crystal; symmetry; theory; ∂P_a/∂T at constant strain at 300 K [MPa/K]; thermal pressure slope ∂P_th/∂T along b at 300 K [MPa/K]; thermal pressure coefficient along the c axis at 300 K [MPa/K]
Nb3B4 (niobium boride); Immm; DFT-r2SCAN; 3.9; 4.8; 4.4
r-BS; R-3m; r2SCAN+rVV10; 1.7; 1.7; 0.38
Zr8C4O; P-4m2; DFT-r2SCAN; 3.2; 3.2; 2.9
beta-Sn; I41/amd; DFT-r2SCAN; 2.9; 2.9; 4.3
Ag3PSe4; Pmn21; DFT-r2SCAN; 2.9; 1.8; 3.0